Simulation summary

BiNaS2 [R-3m, no. 166] was studied in PET-OMat-S (machine-learned potential), where its volume of the conventional unit cell (hexagonal axes) equals 292.9 Å³ and its number of atoms in the cell equals 12.

O5V2 [I4/mmm, no. 139] was studied in PBEsol, where its volume of the conventional unit cell equals 213.0 Å³ and its number of formula units Z equals 2.

Within PBE, BaHf2O6Sr [Fm-3m, no. 225] is found to have a unit-cell volume (40 atoms) of 578.4 Å³.

Ba2CuO4 [I4/mmm, no. 139] was studied in r2SCAN, where its volume of the unit cell equals 208.0 Å³ and its number of formula units Z equals 2.

HfPt4ScSi2 [Amm2, no. 38] was studied in r2SCAN+rVV10, where its volume of the unit cell equals 251.8 Å³ and its number of formula units Z equals 2.

Within PET-OMat-S (machine-learned potential), Pt2Si [Immm] is found to have a unit cell volume of 88.40 Å³ and a number of formula units Z of 2.

C4Fe3La2Mo [C222, no. 21] was studied in r2SCAN, where its unit-cell volume (Z = 2) equals 263.8 Å³.

Within r2SCAN, NO5Pu3 [C2/c, no. 15] is found to have a cell volume V of 464.8 Å³ and a number of formula units Z of 4.

CrH2 [I4/mmm, no. 139] was studied in r2SCAN (remark: doubtful: it relaxed to a cell whose proportions differ from the given one's by over 8%), where its conventional cell volume (Z = 2) equals 40.44 Å³.

Within GFN1-xTB (tight binding), WZ InP is found to have a unit-cell volume of 106.8 Å³ and a number of formula units Z of 2.

AgAsIn2S2 [I-4m2, no. 119] was studied in PET-MAD-S 1.6 (machine-learned potential), where its unit cell volume equals 310.4 Å³ and its number of atoms in the cell equals 12.

Within r2SCAN, AsLaNi2Sb [P4/nmm, no. 129] is found to have a conventional cell volume (10 atoms) of 187.0 Å³.